rocksalt TaC in No. 225 by SCAN → formation energy -0.64 eV/atom; vs experiment: formation enthalpy = -34.1 kcal/mol (298.15 K)
CuSrSi in No. 194 by DFT-PBEsol → formation energy -0.35 eV/atom